DFT results

Mg7Si4O16H2 in C2; AM05 (remark: in the model cell's axes, which needn't be the real crystal's); second-order elastic constant C11 242 GPa; second-order elastic constant C12 61.3 GPa; second-order elastic constant C13 82.4 GPa; second-order elastic constant C33 265 GPa; second-order elastic constant C44 83.3 GPa; second-order elastic constant C66 78.3 GPa
Zn4PdU in F-43m; SevenNet-l3i5 (machine-learned potential); second-order elastic constant C11 75.08 GPa; second-order elastic constant C12 93.59 GPa; second-order elastic constant C44 0.11 GPa
Al2GaW in I4/mmm; DFT (PBEsol) (remark: doubtful: the cell is unstable against strain in DFT); second-order elastic constant C11 171.4 GPa; second-order elastic constant C12 203.1 GPa; second-order elastic constant C13 93.26 GPa; second-order elastic constant C33 284.6 GPa; second-order elastic constant C44 86.24 GPa
LaFe2Zn2C in P4/mmm, on the lattice of LaRu2Zn2C; HSE12 (remark: doubtful); second-order elastic constant C11 15.85 GPa; second-order elastic constant C12 137.0 GPa; second-order elastic constant C13 62.89 GPa; second-order elastic constant C33 199.5 GPa; second-order elastic constant C44 72.62 GPa
Mo in Im-3m; r2SCAN0; second-order elastic constant C11 562 GPa; second-order elastic constant C12 169 GPa; second-order elastic constant C13 169 GPa [experimental value: C11 = 440.8 GPa (single crystal, 298 K, adiabatic), C12 = 173 GPa (bcc)]
SnCd3Se4 in I-42m; DFT (PBEsol) (remark: doubtful: the cell is unstable against strain in DFT); second-order elastic constant C11 54.31 GPa; second-order elastic constant C12 43.24 GPa; second-order elastic constant C13 42.67 GPa; second-order elastic constant C33 53.84 GPa; second-order elastic constant C44 -6.98 GPa
Rh3Ta2 in I4/mmm; PET-OMat-S (machine-learned potential); second-order elastic constant C11 248.4 GPa; second-order elastic constant C12 279.9 GPa; second-order elastic constant C13 153.5 GPa; second-order elastic constant C33 301.3 GPa; second-order elastic constant C44 63.63 GPa
CdGaZn2Li in I-4m2; DFT (PBEsol) (remark: doubtful: the cell is unstable against strain in DFT); second-order elastic constant C11 32.22 GPa; second-order elastic constant C12 60.84 GPa; second-order elastic constant C13 47.99 GPa; second-order elastic constant C33 82.25 GPa; second-order elastic constant C44 4.77 GPa